Compound; Symmetry; Functional; Unit cell volume [Å³]; Number of formula units Z
chalcopyrite copper gallium ditelluride; I-42d; PW91; 457.3; 4